Within r2SCAN+rVV10, a cubic ZnTe(110)/rhombohedral SrCN2(11-20) junction is found to have a work of separation (WoS) of 0.681 J/m^2, a shortest film–substrate distance of 2.02 Å and an interface dipole potential step ΔV of 2.06 eV. Within r2SCAN+rVV10, B-terminated aluminium diboride-type HfB2(0001) covered by Sc(0001) is found to have an interfacial cleavage energy of 7.52 J/m^2, a Wad (capped at 2γ_metal) of 3.00 J/m^2, an equilibrium contact angle of 0 degrees and a separation between the metal and substrate slabs of 1.70 Å. a cubic Na(110)/cubic Nb3Sn(100) junction, fit 3 was studied in r2SCAN+rVV10, where its work of separation (WoS) equals 1.26 J/m^2, its shortest film–substrate distance equals 3.14 Å and its contact potential difference Φ(Na) − Φ(Nb3Sn) equals -1.24 eV. a cubic AuZn(100)/cubic SrO(100) junction was studied in r2SCAN+rVV10 (remark: this method failed a lab check: work of separation), where its work of separation (WoS) equals 1.23 J/m^2.